Calculated properties

GaSb / PBEsol+D3 / cell volume V (Z = 4): 224.6 Å³